DFT results

compound, symmetry, method, remark, result
Ga₄Fe₃Ru, "P4/mmm, no. 123", HSE06, doubtful: it relaxed to a cell whose proportions differ from the given one's by over 8%, net magnetic moment μ 1.05 μB per atom
AlZn₄La₅, "P4/mmm, no. 123", r²SCAN, -, shear modulus 26.4 GPa; modulus of elasticity in tension 67.1 GPa; Poisson's ratio ν 0.27; theoretical density 6.11 g/cm³; bulk modulus (K) 48.9 GPa; universal elastic anisotropy (AU) 0.92